DFT results

- intermetallic MnIr₈ (I4/mmm): r2SCAN meta-GGA Fermi-level DOS including spin-orbit effects 0.78 per eV per atom, spin-orbit-corrected cohesive energy E_coh 6.15 eV/atom
- intermetallic La₃MgIr₂ (Ibam): r2SCAN meta-GGA Fermi-level DOS including spin-orbit effects 0.60 per eV per atom, spin-orbit-corrected cohesive energy E_coh 4.98 eV/atom